TaSc₂B₆ (P6/mmm) was studied in r2SCAN, where its cell volume equals 85.95 Å³ and its number of atoms in the cell equals 9.
Within PBEsol, Rh2SbSe8 (P-1) is found to have a volume of the unit cell (11 atoms) of 231.4 Å³.
La₆Ge₃I₅ (C2/m) was studied in PBE, where its cell volume (Z = 2) equals 1049 Å³.
Within PBEsol, Al₃Ca₂Ge (P6̄m2) is found to have a cell volume (6 atoms) of 140.3 Å³ and a volume per atom of 23.38 Å³.
Within r2SCAN, Mn₂NaO₃ (Immm) is found to have a unit cell volume of 126.1 Å³ and a number of formula units Z of 2.
Within r2SCAN, BaCuGa (P63/mmc) is found to have a conventional cell volume of 160.3 Å³ and a number of atoms in the cell of 6.
Within SevenNet-l3i5 (machine-learned potential), NdKTe₂ (R3̄m) is found to have a unit cell volume (hexagonal axes, Z = 3) of 458.5 Å³.
Within SevenNet-0 (machine-learned potential), SnCuIn₂ (P3̄m1) (remark: doubtful: it relaxed to a cell whose proportions differ from the given one's by over 8%) is found to have a unit cell volume (Z = 1) of 93.64 Å³.
Within r2SCAN+rVV10, NH₄Cd₂ClF₄ (Pnma) is found to have a conventional cell volume (Z = 4) of 541.0 Å³ and a volume per atom of 11.27 Å³.
Within r2SCAN, SnInCu (F4̄3m) is found to have a cell volume V of 255.9 Å³, a number of atoms in the cell of 12 and a volume per atom of 21.33 Å³.
Within PBEsol, CaAg₂Cl₄ (C2/m) is found to have a unit-cell volume (14 atoms) of 350.6 Å³ and a volume per atom of 25.04 Å³.
ordered In₀.₂₅Al₀.₇₅P (P4̄m2) was studied in PET-OMat-S+D3(BJ) (machine-learned potential), where its conventional cell volume equals 171.6 Å³ and its number of atoms in the cell equals 8.
Within r2SCAN+rVV10, Pb₇S₂Se₃Te₂ (R3m) is found to have a unit-cell volume (hexagonal axes, 42 atoms) of 1582 Å³ and a volume per atom of 37.67 Å³.
Within OFR2, InNiCoCd (F4̄3m) (remark: not the ground state) is found to have a conventional cell volume of 235.4 Å³, a number of formula units Z of 4 and a volume per atom of 14.71 Å³.
HgCuAgI₄ (P222) was studied in GFN1-xTB (tight binding), where its unit-cell volume equals 254.1 Å³ and its number of atoms in the cell equals 7.
Within r2SCAN, Zr₃Hf₂Mg (P4/mmm) is found to have a cell volume (6 atoms) of 138.0 Å³.
InPdCa (Pnma) was studied in r2SCAN, where its unit cell volume equals 271.4 Å³ and its number of atoms in the cell equals 12.
Ga₃AgAs₂Te₂ (P4̄m2) was studied in r2SCAN+rVV10, where its volume of the conventional unit cell equals 209.1 Å³ and its number of formula units Z equals 1.
NiCdO₂ (Pmmm) was studied in LAK, where its cell volume V equals 47.22 Å³ and its number of atoms in the cell equals 4.
ZnSrO₂ (Cmcm) was studied in HSE06, where its volume of the conventional unit cell equals 223.0 Å³, its number of atoms in the cell equals 16 and its volume per atom equals 13.94 Å³.
Cd3Pt6CoNi2 (C2/m) was studied in r2SCAN, where its unit-cell volume equals 365.0 Å³ and its number of formula units Z equals 2.
Nb₂TaHf₂C₅ (C2/m) was studied in rev-vdW-DF2, where its conventional cell volume (Z = 2) equals 230.6 Å³ and its volume per atom equals 11.53 Å³.
Within r2SCAN, ZnZr₆O (P1̄) is found to have a unit-cell volume (8 atoms) of 156.6 Å³ and a volume per atom of 19.57 Å³.
Within PBEsol, Cd₃Hg₂S₄Te (R3m) is found to have a volume of the conventional unit cell (hexagonal axes) of 802.4 Å³ and a number of formula units Z of 3.
Within PET-OMat-S (machine-learned potential), Cu₂MgCd₃O₆ (P31m) is found to have a unit-cell volume of 172.8 Å³ and a number of formula units Z of 1.
CuY₂O₄ (I4/mmm) was studied in PBEsol, where its unit-cell volume (14 atoms) equals 169.1 Å³.
Within r2SCAN, ScRb₃O₃ (C2/m) is found to have a unit cell volume of 610.1 Å³ and a number of atoms in the cell of 28.
Hg₃CuPd₅ (I4mm) was studied in r2SCAN, where its cell volume V (18 atoms) equals 292.1 Å³.
Na₂O₂ (P6̄2m) was studied in r2SCAN, where its unit cell volume (12 atoms) equals 145.6 Å³.
CaLiAs (P6̄m2) was studied in SCAN, where its unit cell volume equals 64.32 Å³ and its number of atoms in the cell equals 3.
CoLuSi₃ (Cmmm) was studied in r2SCAN, where its volume of the unit cell (Z = 4) equals 312.4 Å³.
Within vdW-DF2, Ga4TeS3 (P3m1) is found to have a unit-cell volume of 215.0 Å³, a number of formula units Z of 1 and a volume per atom of 26.88 Å³.